Computed values

Formula, Symmetry, Theory, "CP (r²SCAN, T = 300 K) [J/(mol K)]", measured
Ti2NbAu2B4, "P-3, No. 147", "r²SCAN, quasi-harmonic to first order, at constant pressure, with the electrons' part, if any", 169.2, -
VFeSi2, P21, "r²SCAN, quasi-harmonic to first order, at constant pressure, with the electrons' part, if any", 89.2, -
Mn2BN, P-6m2, "r²SCAN, quasi-harmonic to first order, at constant pressure, with the electrons' part, if any", 71.2, -
strontium orthosilicate (Sr2SiO4), "Pnma, No. 62", "r²SCAN, quasi-harmonic to first order, at constant pressure, with the electrons' part, if any", 131.6, "heat capacity 143.3 J/(mol K) (orthorhombic, 298 K)"
ZnSnAsP, "I2_12_12_1, No. 24", "r²SCAN, quasi-harmonic to first order, at constant pressure, with the electrons' part, if any", 92.4, -
Hf3Zr5N8, P-3m1, "r²SCAN, quasi-harmonic to first order, at constant pressure, with the electrons' part, if any", 312, -
LaNi12, "I4/mmm, No. 139", "r²SCAN, quasi-harmonic to first order, at constant pressure, with the electrons' part, if any", 321, -
La2NiGa10, "I4/mmm, No. 139", "r²SCAN+rVV10, quasi-harmonic to first order, at constant pressure, with the electrons' part, if any", 318, -
YNi2Ga5, "Immm, No. 71", "r²SCAN, quasi-harmonic to first order, at constant pressure, with the electrons' part, if any", 195.2, -
InSi18As6, "P-31m, No. 162", "r²SCAN, quasi-harmonic to first order, at constant pressure, with the electrons' part, if any", 530, -
Fe2Ni, "Cmcm, No. 63", "r²SCAN, quasi-harmonic to first order, at constant pressure, with the electrons' part, if any", 70.8, -
ZnAl2, "P-3m1, No. 164", "r²SCAN, quasi-harmonic to first order, at constant pressure, with the electrons' part, if any", 72.9, -
Ba10Bi4O3, I4/mmm, "r²SCAN+rVV10, quasi-harmonic to first order, at constant pressure, with the electrons' part, if any", 428, -
chalcopyrite CuGaTe2, I-42d, "r²SCAN, quasi-harmonic to first order, at constant pressure, with the electrons' part, if any", 97.2, -
PdTl, P63/mmc, "r²SCAN, quasi-harmonic to first order, at constant pressure, with the electrons' part, if any", 50.8, -
ordered Ge0.5Si0.5O2, "I-4, No. 82", "r²SCAN, quasi-harmonic to first order, at constant pressure, with the electrons' part, if any", 48.3, -
V3B2, P4/mbm, "r²SCAN, quasi-harmonic to first order, at constant pressure, with the electrons' part, if any", 91.5, -
Gd3Pd4, R-3, "r²SCAN, quasi-harmonic to first order, at constant pressure, with the electrons' part, if any", 177.1, -
LaHf3N4, "R-3m, No. 166", "r²SCAN, quasi-harmonic to first order, at constant pressure, with the electrons' part, if any", 164.8, -
α-Fe2O3, R-3c, "r²SCAN, quasi-harmonic to first order, at constant pressure, with the electrons' part, if any", 98.5, "heat capacity 103.85 J/(mol K) (haematite, 298 K)"
VSiO3, "C2/c, No. 15", "r²SCAN, quasi-harmonic to first order, at constant pressure, with the electrons' part, if any", 83.0, -
Sr-åkermanite (strontium magnesium disilicate) (Sr2MgSi2O7), -, "r²SCAN, quasi-harmonic to first order, at constant pressure, with the electrons' part, if any", 212, -
Na2PtCuAl4Ge2, "I4/mmm, No. 139", "r²SCAN, quasi-harmonic to first order, at constant pressure, with the electrons' part, if any", 237, -
VCrAlGe, "F-43m, No. 216", "r²SCAN, quasi-harmonic to first order, at constant pressure, with the electrons' part, if any", 95.6, -
ordered Mg0.8Cd0.2S, "R-3m, No. 166", "r²SCAN, quasi-harmonic to first order, at constant pressure, with the electrons' part, if any", 47.0, -
ZrZnGa2, "P4/mmm, No. 123", "r²SCAN, quasi-harmonic to first order, at constant pressure, with the electrons' part, if any", 97.6, -
orthorhombic copper germanium selenide (Cu2GeSe3), -, "r²SCAN, quasi-harmonic to first order, at constant pressure, with the electrons' part, if any", 144.6, heat capacity 148 J/(mol K) (300 K)
double perovskite LiBa2OsO6, -, "r²SCAN, quasi-harmonic to first order, at constant pressure, with the electrons' part, if any", 214, -
BeGa2O4, R-3, "r²SCAN, quasi-harmonic to first order, at constant pressure, with the electrons' part, if any", 117.6, -
aragonite-type strontium carbonate (SrCO3), -, "r²SCAN, quasi-harmonic to first order, at constant pressure, with the electrons' part, if any", 84.0, "heat capacity 81 J/(mol K) (strontianite, 291 K)"
B1 scandium antimonide (ScSb), -, "r²SCAN, quasi-harmonic to first order, at constant pressure, with the electrons' part, if any", 48.4, -
CoNi, R-3m, "r²SCAN, quasi-harmonic to first order, at constant pressure, with the electrons' part, if any", 48.6, -